Simulation summary

Task: estimate the PBE+D3 result for alpha-Sn (Fd-3m).
Answer: νTO(Γ) 180 cm-1 and longitudinal optical phonon frequency at the Γ point 180 cm-1
When it is measured, the zone-centre TO phonon is 197 cm⁻¹ (α-Sn, diamond structure, degenerate with LO) and the zone-centre LO phonon is 200 cm⁻¹ (298 K, semiconducting form).

Task: estimate the DFT (r2SCAN) result for K3GdF6 (P21/c) (remark: the highest polar mode's).
Answer: νTO(Γ) 378 cm-1